First-principles data

Ba2SbO2SI [P21/m] was studied in r2SCAN+rVV10, where its me* equals 1.10 m_e. Within HSE06 hybrid DFT, HfNF [R-3m] (remark: doubtful: two programs disagree under PBEsol) is found to have a me* of 0.88 m_e. Within r2SCAN meta-GGA, MgO [P63mc] is found to have a me* of 0.37 m_e. Ga5AlP4As2 [P3m1] was studied in r2SCAN meta-GGA, where its me* equals 0.25 m_e. Nd3FeGaSe7 [P63] was studied in r2SCAN meta-GGA, where its me* equals 5.60 m_e. Within r2SCAN meta-GGA, Cu3NbSe3S [R3m] is found to have a me* of 1.20 m_e. Within DFT (PBEsol), Ca2CdPSb [Cmc21] (-0.5% uniaxial strain parallel to [100]) (remark: doubtful) is found to have a me* of 0.28 m_e. C12H10FN3O [P21] was studied in r2SCAN+rVV10, where its me* equals 18.00 m_e. rock-salt BaSe [Fm-3m] was studied in r2SCAN+rVV10, where its me* equals 0.42 m_e. Within r2SCAN+D3(BJ), C10H6Te2 [P-1] (-3.6% biaxial strain in (001), no Poisson relaxation) is found to have a me* of 1.45 m_e. C9H16BNS [Cc] was studied in r2SCAN+rVV10, where its me* equals 5.40 m_e. Rb3AlF6 [I4/m] was studied in r2SCAN meta-GGA, where its me* equals 0.50 m_e. C20H22AuF6N2O6Sb [P-1] was studied in r2SCAN+rVV10, where its me* equals 2.60 m_e. Within r2SCAN+U, Ca3MnO4 [Cmmm] is found to have a me* of 0.84 m_e. MgCdZn2O4 [P-42m] was studied in r2SCAN+D4, where its me* equals 0.22 m_e. Within r2SCAN meta-GGA, BaPt(SO4)2 [C2/m] is found to have a me* of 2.40 m_e.